{"compound": "strontium tin sulfide (SrSnS3)", "space_group": "Pnma, #62", "system": "N at the S position, 4c site at fractional coordinates (0.47, 0.25, 0.1), growth optimized for forming this defect", "method": "r²SCAN with HSE06 band edges", "defect formation energy ΔHD,q (q = +1, EF = EV) [eV]": 2.60, "defect formation energy ΔHD,q (q = 0, EF = EV) [eV]": 3.26, "defect formation energy ΔHD,q (q = -1, EF = EV) [eV]": 3.96}
{"compound": "Rh3CuZn4 intermetallic", "space_group": "I4/mmm, #139", "method": "r2SCAN", "shear elastic modulus [GPa]": 72.8, "Young's modulus E [GPa]": 192, "Poisson ratio (ν)": 0.32, "calculated density [g cm⁻³]": 10.1, "bulk modulus [GPa]": 179, "AU": 1.1}
{"compound": "Cs4La3PuTe8", "space_group": "R-3m", "method": "r²SCAN+rVV10", "number of electrons in occupied 5f states per Pu atom": 5.3, "centre of gravity of the occupied Pu 5f states with respect to the top of the valence band [eV]": -0.63, "number of electrons in occupied 5s states per Te atom": 1.7, "centre of gravity of the occupied Te 5s states with respect to the top of the valence band [eV]": -10.09, "number of electrons in occupied 5p states per Te atom": 4.8, "centre of gravity of the occupied Te 5p states with respect to the top of the valence band [eV]": -1.56}
{"compound": "mercury zirconium fluoride (HgZrF6)", "space_group": "Fm-3m, #225", "method": "r2SCAN", "valence-band separation Ev1 − Ev2 [eV]": 0.00}
{"compound": "Li3ReO4", "space_group": "I-42m", "system": "at 10 GPa", "method": "GW (G₀W₀@r²SCAN)", "computed minimum direct energy gap [eV]": 2.001}
{"compound": "MnCrN2", "space_group": "P63/mmc", "method": "r2SCAN", "shear elastic modulus [GPa]": 129, "Young's modulus E [GPa]": 320, "Poisson ratio (ν)": 0.24, "calculated density [g cm⁻³]": 6.30, "bulk modulus [GPa]": 203, "AU": 0.69}
{"compound": "ordered MoSe1.5S0.5", "space_group": "P3m1, #156", "system": "neutral Mo monovacancy, 1b position, (x, y, z) = (1/3, 2/3, 0.49), Mo-rich chemical potential", "method": "r²SCAN+rVV10", "ΔEf without atomic relaxation [eV]": 6.29, "change in net magnetic moment [μ_B]": 4}
{"compound": "rhombohedral KLaO2(0001)/wurtz-stannite Cu2MgSiS4(010) junction", "method": "r²SCAN+rVV10 with HSE06 band edges", "valence band lineup (film measured from the substrate) [eV]": 2.19, "conduction band lineup (film measured from the substrate) [eV]": 4.22}
{"compound": "cooperite (PtS)", "system": "As at the S position, under the most favorable growth conditions for the defect", "method": "r²SCAN with HSE06 band edges", "defect formation energy ΔHD,q (q = 0, EF = EV) [eV]": 1.69, "defect formation energy ΔHD,q (q = -1, EF = EV) [eV]": 1.76}
{"compound": "Hf6ZrIn intermetallic", "space_group": "Amm2, #38", "method": "r2SCAN", "lightness (L*)": 81, "colour parameter a*": -4, "CIELAB b* (+ yellow, − blue)": 10, "chroma in the CIE L*a*b* colour space": 11}
{"compound": "BiInSe3", "space_group": "Pnma", "method": "r²SCAN+rVV10", "mean net atomic charge of Bi from Bader analysis [e]": 1.12, "mean net atomic charge of In from Bader analysis [e]": 1.23, "mean net atomic charge of Se from Bader analysis [e]": -0.78}
{"compound": "ordered Hg0.25Cd0.75F2", "space_group": "Pm-3m, #221", "method": "r2SCAN", "electron band mass [mₑ]": 0.41}
{"compound": "Mn3Sn", "space_group": "Fm-3m", "method": "r2SCAN", "remark": "not the ground state", "calculated density [g cm⁻³]": 7.237, "average nearest-neighbor distance ⟨dNN⟩ [angstrom]": 2.764, "unit cell dimension a [angstrom]": 6.384, "smallest separation between any tin atom and another atom [angstrom]": 2.764}
{"compound": "ordered Cs1.5K0.5WS4", "space_group": "P-3m1, #164", "method": "r²SCAN+rVV10 shifted to the HSE06 gap", "n(0)": 2.13, "optical permittivity ε_opt": 4.52, "real refractive index (589 nm)": 2.29, "optical anisotropy Δn in the long-wavelength limit": 0.043, "birefringence (λ = 589 nm)": 0.043, "Abbe's number": 7.7}
{"compound": "silver vanadium sulfide (Ag3VS4)", "space_group": "Pmn2_1, #31", "method": "r2SCAN", "electron band mass [mₑ]": 2.30}
{"compound": "tetragonal MnO2(110) on top of tetragonal AgGaSe2(101)", "method": "r²SCAN+rVV10", "ideal work of separation [J/m^2]": 1.09, "minimum interfacial distance [angstrom]": 1.88, "interfacial dipole shift [eV]": 1.27}